Calculated properties

Q: What does DFT-PBEsol give for A15 Ta₃Au?
A: The density of states within about 0.2 eV of the Fermi level is 1.400 states/eV per atom, the shear modulus (Hill average) is 75.96 GPa, the Young's modulus (Hill average) is 204.4 GPa, the elastic constant C11 is 423.9 GPa, the elastic constant C12 is 119.4 GPa and the elastic constant C44 is 45.78 GPa.